Computed values

crystal; symmetry; method; result
F4K2O3W; Cmc21, no. 36; r2SCAN+rVV10; "volume of the unit cell 611.6 Å³; number of atoms in the cell 40"
HfTiN2; Pmmn; HSE06 hybrid DFT; "volume of the unit cell (8 atoms) 84.36 Å³; volume per atom 10.55 Å³"
BiNbO4; P2/c, no. 13; GGA-PBEsol; "volume of the unit cell 156.5 Å³; number of formula units Z 2"
GaO10Rb2Ta3; Cm, no. 8; r2SCAN meta-GGA; "volume of the unit cell 487.7 Å³; number of formula units Z 2"
La2O5Sc2; Pnma, no. 62; r2SCAN meta-GGA; "volume of the unit cell 530.3 Å³; number of atoms in the cell 36"
α-OSn; P4/nmm, no. 129; PBE+D3(BJ); "volume of the unit cell 69.93 Å³; number of atoms in the cell 4; volume per atom 17.48 Å³"
La2ScZr4S10; C2/m; r2SCAN meta-GGA; "volume of the unit cell 718.4 Å³; number of formula units Z 2"
antiperovskite Sc3InC; Pm-3m; r2SCAN meta-GGA; "volume of the unit cell 93.75 Å³; number of atoms in the cell 5"
CaCu2Zn9; I41/amd, no. 141; r2SCAN meta-GGA; volume of the unit cell (Z = 4) 721.9 Å³
Bi2I6SbTe2Tl; C2, no. 5; r2SCAN+rVV10; volume of the unit cell (48 atoms) 1987 Å³
Ag4HfS4; I-42m, no. 121; PET-OMAD-S (machine-learned potential); "volume of the unit cell (Z = 2) 397.1 Å³; volume per atom 22.06 Å³"
HfRhZr2; P4/mmm, no. 123; r2SCAN meta-GGA; volume of the unit cell (4 atoms) 80.08 Å³
O8RuTi2W; Cm, no. 8; PET-MAD-S 1.6 (machine-learned potential); volume of the unit cell (Z = 2) 291.2 Å³
Hg3Mg3Rb4Te8; P-1, no. 2; r2SCAN+rVV10; "volume of the unit cell 1293 Å³; number of atoms in the cell 36"
1T-S2W; P-3m1, no. 164; rev-vdW-DF2; volume of the unit cell (Z = 1) 53.72 Å³
Sc2Zn16Ge; R3m; r2SCAN meta-GGA; "volume of the unit cell (hexagonal axes) 862.4 Å³; number of formula units Z 3; volume per atom 15.13 Å³"